Simulation summary

Q: What does r2SCAN+U give for MnTiO4 [Pmc2_1, #26]?
A: The net moment is 0.5 μB per atom.

Task: estimate the DFT-HSE06 result for C8H16Cl2N2OPtS [P-1, #2].
Answer: calculated band gap 4.2 eV

Q: What does DFT-r2SCAN give for CoAl5 [I4/mcm]?
A: The mean Bader charge (Co) is -4.52 e and the mean Bader charge (Al) is 0.90 e.

Q: What does r2SCAN+rVV10 give for YAgBr4 [C2/m, #12]?
A: The field gradient Vzz (Ag) is 6.05 ×10²¹ V/m², the field gradient's asymmetry (Ag) is 0.14, the field gradient Vzz (Y) is -5.00 ×10²¹ V/m² and the field gradient's asymmetry (Y) is 0.41.